- Co4Cu3Pd (space group P-6m2): LDA (remark: another spin order may be lower) magnetic moment per formula unit 6.78 μB
- monoclinic F₄O₂ReTl₂ (space group C2/m, #12): r2SCAN+rVV10 magnetic moment per formula unit 0.00 μB
- tetragonal MnReV₂ (space group P4/mmm, #123): r2SCAN magnetic moment per formula unit 0.33 μB
- Zr9VO20 (space group P1): r2SCAN+U (remark: the magnetic order is undecided) magnetic moment per formula unit 1.00 μB
- orthorhombic tungsten dioxide (space group Pbcn, #60): r2SCAN+U magnetic moment per formula unit 2.00 μB
- MgCu2Zn3O6 (space group R3): PBEsol (remark: another spin order may be lower) magnetic moment per formula unit 2.00 μB
- hexagonal Al₂Si₄Y₃Zn₂ (space group P6₃/mmc, #194): r2SCAN magnetic moment per formula unit 0.00 μB
- alpha-manganese(II) sulfate: HSEsol (remark: other calculations of this phase find no net moment) magnetic moment per formula unit 5.00 μB
- orthorhombic Nb₂S₈TaV (space group Cmmm, #65): r2SCAN (remark: another spin order may be lower) magnetic moment per formula unit 2.88 μB
- T′-Nd2CuO4 (space group I4/mmm): B3LYP (remark: in its own antiferromagnetic order; 4f moments left out) magnetic moment per formula unit 0.00 μB
- hexagonal Ba₃N₄OOs (space group P6₃mc, #186): r2SCAN magnetic moment per formula unit 0.00 μB
- rhombohedral Ag₂Cl₆Rh (space group R-3, #148): r2SCAN+rVV10 magnetic moment per formula unit 1.00 μB
- red bronze KMo3O9 (space group C2/m): vdW-DF-cx magnetic moment per formula unit 0.00 μB
- triclinic CuFO₃Ru (space group P-1, #2): r2SCAN magnetic moment per formula unit 0.00 μB
- hexagonal rhodium monoboride (space group P-6m2, #187): r2SCAN magnetic moment per formula unit 0.00 μB
- trigonal N₉O₂RbSc₂Ta₂Zr₆ (space group P-3m1, #164): r2SCAN magnetic moment per formula unit 0.00 μB
- triclinic KMoSe₂ (space group P-1, #2): r2SCAN magnetic moment per formula unit 0.00 μB
- K3TlO2 (space group Imm2): r2SCAN magnetic moment per formula unit 0.00 μB
- monoclinic B₂CsO₆Ta (space group Cm, #8): HSE06 magnetic moment per formula unit 0.00 μB
- RuO2 (space group P42/mnm): vdW-DF-cx magnetic moment per formula unit 0.00 μB
- tetragonal Ba₄BiOSb (space group I4mm, #107): r2SCAN+rVV10 magnetic moment per formula unit 0.00 μB
- monoclinic BaCoF₅ (space group C2/m, #12): r2SCAN+U magnetic moment per formula unit 0.00 μB
- hexagonal Hf₃Sc (space group P6₃/mmc, #194): r2SCAN magnetic moment per formula unit 0.00 μB
- VCuAl (space group P63/mmc): r2SCAN magnetic moment per formula unit 0.00 μB